Sc2Ti2WIn (space group P4/mmm); DFT (PBEsol); magnetic moment: 0.00 μB/formula unit
SbVS$_{4}$ (space group #187); PBE+D3(BJ) (remark: another spin order may be lower); total magnetic moment: 0.78 μB/formula unit
Re$_{3}$AsS$_{3}$ (space group #148); r2SCAN meta-GGA; net moment: 0.00 μB/formula unit
Na2SrSe2 (space group P-3m1); r2SCAN+rVV10; magnetic moment: 0.00 μB/formula unit
table salt (space group #194); r2SCAN meta-GGA; net magnetic moment: 0.00 μB/formula unit
BaReO3 (space group Pm-3m); HSE06 hybrid DFT; net magnetic moment: 0.00 μB/formula unit
Fe$_{2}$Co$_{3}$Si (space group #164); optB88-vdW; total magnetic moment per formula unit: 9.63 μB
V$_{7}$Fe$_{6}$ (space group #166); DFT (PBEsol); magnetic moment per formula unit: 4.24 μB
BaSnP (space group P4/nmm); r2SCAN meta-GGA; total magnetic moment per formula unit: 0.00 μB
PdCrSe$_{3}$ (space group #6); r2SCAN+rVV10; net magnetic moment per formula unit: 0.04 μB
FeGa$_{6}$CrO$_{12}$ (space group #15); r2SCAN+U; magnetic moment per formula unit: 0.00 μB
Hf3BiN (space group Pm-3m); DFT (PBE); net magnetic moment per formula unit: 0.00 μB
SnVO(PO$_{4}$) (space group #2); r2SCAN+U; magnetic moment: 0.00 μB/formula unit
Na$_{2}$LiNi$_{3}$O$_{6}$ (space group #2); r2SCAN+U; net moment: 0.00 μB per formula unit
SrLaCuS$_{3}$ (space group #62); HSE06 hybrid DFT; magnetic moment per formula unit: 0.00 μB
TiCrO3 (space group R3c); DFT-LDA; total spin moment per formula unit: 2.0 μB
NiSc$_{2}$O$_{4}$ (space group #2); r2SCAN+U (remark: the magnetic order is undecided); net moment: 0.67 μB per formula unit
ZrRhCu$_{2}$ (space group #139); r2SCAN meta-GGA; magnetic moment per formula unit: 0.00 μB
Mg$_{3}$Zr$_{12}$N$_{16}$ (space group #166); r2SCAN meta-GGA; total magnetic moment per formula unit: 0.00 μB
Na$_{3}$TbHfO$_{5}$ (space group #70); r2SCAN meta-GGA (remark: 4f moments left out); net magnetic moment: 0.00 μB per formula unit
LaNiZn (space group #189); r2SCAN meta-GGA; net magnetic moment: 0.00 μB per formula unit
LiLaAl$_{2}$B$_{6}$ (space group #139); DFT (PBE); total spin moment: 0.00 μB per formula unit
L12-ordered CrPt$_{3}$; HSE06 hybrid DFT; total spin moment: 2.64 μB/formula unit
ErYO2(SeO4) (space group C2/c); r2SCAN+rVV10 (remark: 4f moments left out); magnetic moment: 0.00 μB per formula unit
CaNb$_{2}$O$_{4}$ (space group #7); r2SCAN meta-GGA; net magnetic moment: 0.00 μB per formula unit
cubic rubidium hexafluoromanganate(IV); DFT (PBE); magnetic moment: 3.00 μB/formula unit
ScZrPt$_{2}$ (space group #225); DFT (PBE); net moment per formula unit: 0.00 μB
2H-vanadium diselenide; DFT-LDA (remark: doubtful: the smearing may have much effect on the result; other calculations of this phase find no net moment); net moment: 0.58 μB/formula unit
NiMn$_{2}$SnO$_{6}$ (space group #1); r2SCAN+U; net magnetic moment: 6.0 μB/formula unit
YbPtGe (space group #62); r2SCAN meta-GGA; net moment per formula unit: 0.00 μB
Pt$_{15}$CdSi$_{24}$ (space group #156); r2SCAN meta-GGA; total magnetic moment: 0.00 μB/formula unit
Li$_{2}$SnGeO$_{4}$ (space group #8); r2SCAN meta-GGA; net moment per formula unit: 0.00 μB